Simulation summary

1. ordered In0.5Al0.5P (No. 115), (100) in-plane biaxial strain of +1.6%: PBEsol (remark: doubtful) average electron effective mass 0.32 mₑ